| crystal | space group | case | theory | remark | result |
|---|---|---|---|---|---|
| Zn2SnSiAs4 | I-4 | Si-site vacancy, under the most favorable growth conditions for the defect | r2SCAN with HSE06 band edges | - | formation energy with Fermi level at valence band top (charge +2) 1.84 eV; formation energy with Fermi level at valence band top (charge 0) 1.48 eV; formation energy with Fermi level at valence band top (charge -1) 3.01 eV; formation energy with Fermi level at valence band top (charge -3) 5.21 eV; formation energy with Fermi level at valence band top (charge -4) 6.64 eV |
| Nb2NiRuSn2 | I-42d | substitutional Sb on the Sn site, under the most favorable growth conditions for the defect | r2SCAN with HSE06 band edges | further charges may be stable | formation energy with Fermi level at valence band top (charge +1) -0.47 eV; formation energy with Fermi level at valence band top (charge 0) 0.10 eV |
| Er2Ge2O7 | P41212 | O vacancy, site 8b at 0.03 0.08 0.87, in the growth that favours it most | r2SCAN with HSE06 band edges | further charges may be stable | formation energy with Fermi level at valence band top (charge +2) -4.56 eV; formation energy with Fermi level at valence band top (charge +1) -1.54 eV; formation energy with Fermi level at valence band top (charge 0) 0.96 eV |
| double perovskite Ba2CaTeO6 | - | Ca-site vacancy, under the most favorable growth conditions for the defect | r2SCAN with HSE06 band edges | - | formation energy with Fermi level at valence band top (charge -1) 3.66 eV; formation energy with Fermi level at valence band top (charge -2) 4.83 eV |
| Sb2S3 | C2/m | substitutional Mg on the Sb site, most favourable growth environment for this defect, position 4i, (x, y, z) = (0.25, 0, 0.68) | r2SCAN+rVV10 with HSE06 band edges | - | formation energy with Fermi level at valence band top (charge +1) 1.46 eV; formation energy with Fermi level at valence band top (charge 0) 1.44 eV; formation energy with Fermi level at valence band top (charge -1) 1.46 eV |
| FeSi4As4 | P1 | Ge on As's site, site 1a at 0.33 0.23 0.77, in the growth that favours it most | r2SCAN with HSE06 band edges | further charges may be stable | formation energy with Fermi level at valence band top (charge 0) 0.94 eV; formation energy with Fermi level at valence band top (charge -1) 1.79 eV |
| CaMgSe2 | R-3m | substitutional Pr on the Ca site, under the most favorable growth conditions for the defect | r2SCAN with HSE06 band edges | further charges may be stable | formation energy with Fermi level at valence band top (charge +1) -1.95 eV; formation energy with Fermi level at valence band top (charge 0) 0.81 eV; formation energy with Fermi level at valence band top (charge -1) 4.27 eV; formation energy with Fermi level at valence band top (charge -2) 7.93 eV |
| AgMg2GaS4 | I-42m | Mg-site vacancy, under the most favorable growth conditions for the defect | r2SCAN with HSE06 band edges | - | formation energy with Fermi level at valence band top (charge +4) 2.12 eV; formation energy with Fermi level at valence band top (charge +3) 1.67 eV; formation energy with Fermi level at valence band top (charge +2) 1.46 eV; formation energy with Fermi level at valence band top (charge +1) 2.28 eV; formation energy with Fermi level at valence band top (charge -1) 3.27 eV; formation energy with Fermi level at valence band top (charge -2) 4.85 eV |
| AgGa2AsSe2 | I-4m2 | antisite Se on the As sublattice, under the most favorable growth conditions for the defect | r2SCAN+rVV10 with HSE06 band edges | - | formation energy with Fermi level at valence band top (charge +1) -0.10 eV; formation energy with Fermi level at valence band top (charge 0) 0.80 eV |
| 2H delafossite CuAlO2 | - | substitutional Cl on the O site, under the most favorable growth conditions for the defect | r2SCAN with HSE06 band edges | further charges may be stable | formation energy with Fermi level at valence band top (charge +1) 2.76 eV |
| Nb2PS10 | P21212 | Se on S's site, site 4c at 0.17 0.11 0.6, in the growth that favours it most | r2SCAN+rVV10 with HSE06 band edges | - | formation energy with Fermi level at valence band top (charge 0) 0.17 eV; formation energy with Fermi level at valence band top (charge -1) 2.40 eV; formation energy with Fermi level at valence band top (charge -2) 4.73 eV |
| InGa2Te3 | C2/m | Br on Te's site, site 4i at 0.47 0 0.68, in the growth that favours it most | r2SCAN+rVV10 with HSE06 band edges | - | formation energy with Fermi level at valence band top (charge +1) -0.06 eV; formation energy with Fermi level at valence band top (charge 0) 1.08 eV; formation energy with Fermi level at valence band top (charge -1) 1.79 eV |
| Sc2(CN2)3 | R-3c | substitutional Hf on the Sc site, equilibrated with the crystal's decomposition phases | r2SCAN with HSE06 band edges | further charges may be stable | formation energy with Fermi level at valence band top (charge +1) -2.02 eV; formation energy with Fermi level at valence band top (charge -1) 5.65 eV |
| defect chalcopyrite ZnGa2Te4 | - | substitutional Si on the Ga site, 2b site (0, 0, 0.5), under growth conditions most favorable to the defect | r2SCAN+rVV10 with HSE06 band edges | - | formation energy with Fermi level at valence band top (charge +1) -0.23 eV; formation energy with Fermi level at valence band top (charge 0) 1.38 eV; formation energy with Fermi level at valence band top (charge -1) 2.76 eV |
| La2Zr2O7 | Fd-3m | substitutional Co on the Zr site, under the most favorable growth conditions for the defect | r2SCAN with HSE06 band edges | further charges may be stable | formation energy with Fermi level at valence band top (charge 0) 1.80 eV; formation energy with Fermi level at valence band top (charge -1) 3.88 eV; formation energy with Fermi level at valence band top (charge -2) 6.70 eV |
| ordered Ga0.25Al0.75Sb | P-43m | Ga-site vacancy, under the most favorable growth conditions for the defect | r2SCAN+rVV10 with HSE06 band edges | further charges may be stable | formation energy with Fermi level at valence band top (charge +3) 2.82 eV; formation energy with Fermi level at valence band top (charge +2) 3.00 eV; formation energy with Fermi level at valence band top (charge +1) 2.85 eV; formation energy with Fermi level at valence band top (charge 0) 2.83 eV; formation energy with Fermi level at valence band top (charge -1) 3.01 eV; formation energy with Fermi level at valence band top (charge -2) 3.58 eV |